Calculated properties

compound & space group & method & result \\
\hline
Ca₅AgGa₂ & I4/mcm & DFT (r2SCAN) & ρλ product along the least favorable axis 32.2 ×10⁻¹⁶ Ω m² \\
HfNi₃ & P6₃/mmc & DFT (r2SCAN) & ρλ product along the least favorable axis 52.8 ×10⁻¹⁶ Ω m² \\
Co₃Ni₁₃ & Amm2 & DFT (r2SCAN) & ρλ product along the least favorable axis 9.62 ×10⁻¹⁶ Ω m²; spin polarization of the current 76 % \\
ScB₂C & Pbam & DFT (r2SCAN) & ρλ product along the least favorable axis 27.5 ×10⁻¹⁶ Ω m² \\
Sc₅Mg₂Fe₂ & Cmce & DFT (r2SCAN) & ρλ product along the least favorable axis 26.6 ×10⁻¹⁶ Ω m²; spin polarization of the current 22 % \\
CuAgAu₂ & P4/mmm & DFT (r2SCAN) & ρλ product along the least favorable axis 11.0 ×10⁻¹⁶ Ω m² \\
Mg₃PdPt₂In₃ & P6̄2m & DFT (r2SCAN) & ρλ product along the least favorable axis 17.8 ×10⁻¹⁶ Ω m² \\
LaPt₂Cu & R3̄m & DFT (r2SCAN) & ρλ product along the least favorable axis 31.1 ×10⁻¹⁶ Ω m² \\
Ti₄Fe & I4/mmm & DFT (r2SCAN) & ρλ product along the least favorable axis 32.4 ×10⁻¹⁶ Ω m² \\
Ag₃Au₁₂Al & P4/mmm & DFT (r2SCAN) & ρλ product along the least favorable axis 12.3 ×10⁻¹⁶ Ω m² \\
Ti5Ge3N & P63/mcm & DFT (r2SCAN) & ρλ product along the least favorable axis 26.9 ×10⁻¹⁶ Ω m² \\
BaSr₃Al₈ & R3m & DFT (r2SCAN) & ρλ product along the least favorable axis 16.5 ×10⁻¹⁶ Ω m² \\
CaZn11Ga & C2/m & DFT (r2SCAN) & ρλ product along the least favorable axis 20.1 ×10⁻¹⁶ Ω m² \\
Ta₅GaB₂ & I4/mcm & DFT (r2SCAN) & ρλ product along the least favorable axis 20.4 ×10⁻¹⁶ Ω m² \\
ScMg₂ & P6/mmm & DFT (r2SCAN) & ρλ product along the least favorable axis 13.8 ×10⁻¹⁶ Ω m²; spin polarization of the current -8 % \\
Ba2AgTl3 & Cm & DFT (r2SCAN) & ρλ product along the least favorable axis 46.0 ×10⁻¹⁶ Ω m² \\
Y₃Au₇Sn₃ & P6₃/m & DFT (r2SCAN) & ρλ product along the least favorable axis 23.9 ×10⁻¹⁶ Ω m² \\
NpTiS₃ & Pnma & DFT (r2SCAN) & ρλ product along the least favorable axis 320 ×10⁻¹⁶ Ω m² \\
NbCrGe & P-62m & DFT (r2SCAN) & ρλ product along the least favorable axis 36.9 ×10⁻¹⁶ Ω m²; spin polarization of the current -11 % \\
Pd₂Au₂Zn₅ & P1̄ & DFT (r2SCAN) & ρλ product along the least favorable axis 12.3 ×10⁻¹⁶ Ω m² \\
BaMgRu2Ge2 & P4mm & DFT (r2SCAN) & ρλ product along the least favorable axis 35.2 ×10⁻¹⁶ Ω m² \\
Pd₅PtCu₂ & Pbam & DFT (r2SCAN) & ρλ product along the least favorable axis 8.15 ×10⁻¹⁶ Ω m² \\
MgMoB4 & Immm & DFT (r2SCAN) & ρλ product along the least favorable axis 33.3 ×10⁻¹⁶ Ω m² \\
TaRu₇ & P6̄m2 & DFT (r2SCAN) & ρλ product along the least favorable axis 8.38 ×10⁻¹⁶ Ω m² \\